Within r²SCAN, by a search for non-collinear orders, intermetallic Fe4Pt9Au3 in Pm-3m is found to have a net magnetic moment (non-collinear calculation) of 0.00 μB per formula unit.